NbNa$_3$O$_4$ in C2/m, No. 12 by r2SCAN meta-GGA => Na extraction potential at the weakest-binding occupied site 4.29 V, decrease in cell volume on removing the least strongly bound Na atom -4.1 Å^3, E$_b$ of the most loosely bound Na atom 4.29 eV, net magnetic moment of the cell with one Na atom removed relative to the pristine cell 1 μ_B, potential at which sodium deinsertion begins 4.29 V
Ga$_2$CuIr$_2$CrTi$_2$ in P$\bar{4}$m2, No. 115, +0.5% uniaxial strain along [100] by DFT (PBEsol) => calculated bandgap 0.00 eV